Computed values

zinc metagermanate ilmenite by DFT-PBEsol => mass per unit volume 6.214 g/cm^3, average nearest-neighbour interatomic distance 1.904 Å, a-axis lattice constant 4.987 Å, mean separation ⟨d⟩ between zinc and its 6 closest neighbors 2.145 Å [observed: a = 4.957, c = 13.86 Å (ilmenite type, high-pressure phase)]